[r2SCAN+rVV10] rhombohedral Mg₃In₂Se₆ (magnesium indium selenide) [R3], at a temperature of 600 K: lattice thermal conductivity within one 100 nm grain (a) = 1.1 W/(m K), lattice thermal conductivity within one 100 nm grain (b) = 1.1 W/(m K), lattice thermal conductivity within one 100 nm grain (c) = 1.2 W/(m K)
[r2SCAN+rVV10] monoclinic K1 Rb1 S2 Se1 Si1 [C2/m]: mean electron effective mass = 0.93 m_e
[r²SCAN] CdSiAsP [I212121]: electrons per atom (filled shells, Cd 4d) = 10, band centre from the valence band top (filled shells, Cd 4d) = -8.40 eV, electrons per atom (filled shells, Si 3p) = 2.4, electrons per atom (filled shells, As 4s) = 1.6, band centre from the valence band top (filled shells, As 4s) = -10.76 eV, electrons per atom (filled shells, As 4p) = 4.0
[r²SCAN] zinc-blende SiGe, complex formed by a Si vacancy and P incorporated on the Si sublattice, modeled as an ordered alloy (remark: P_Si–v_Si(-1) can rearrange into a lower defect; P_Si–v_Si(-2) can rearrange into a lower defect; P_Si–v_Si can rearrange into a lower defect): transition level above valence band (-1/-2) = 0.64 eV
[HSE06] monoclinic nickel(II) selenate [C2/c]: computed least direct gap = 4.22 eV
[r²SCAN] tetragonal La₂Ni₄ZnGe₃ (lanthanum nickel zinc germanide) [P4mm] (remark: the magnetic order is undecided): largest atomic moment = 0.40 μB, magnetisation = 0.06 T, size of the spin polarisation at Fermi level = 13 %, lead of parallel spins over the best other order = 0.0 meV per magnetic atom
[r2SCANh] monoclinic PbSn₅Te₆ (lead tin telluride) [C2/m]: computed smallest direct gap = 0.592 eV
[r2SCAN+U] orthorhombic O8 Si1 Ti3 [Pnn2]: net magnetic moment = 0.0 μB/atom
[r²SCAN] Ag2HgGeS4 [I-42m], (112) surface, ending in S over Ag2HgGe, from the bulk band edges: surface ionization energy = 6.8 eV
[PBEsol] LiMgZrAu [F-43m]: lowest optical phonon at the zone centre (negative if imaginary) = 145.6 cm⁻¹, mean lattice thermal conductivity at 300 K = 8.999 W/(m K), mean lattice thermal conductivity at 300 K with a single isotope of each element = 9.177 W/(m K)
[PBEsol+D3] monoclinic Ag1 Bi2 F1 S3 [P2₁/m]: mean electron effective mass = 0.35 m_e
[PBEsol+D3(BJ)] TlNaAg2Se2 [P-3m1], on the lattice of KNaAg2Se2 (remark: doubtful: it relaxed to a cell whose proportions differ from the given one's by over 8%): computed band gap = 0.0 eV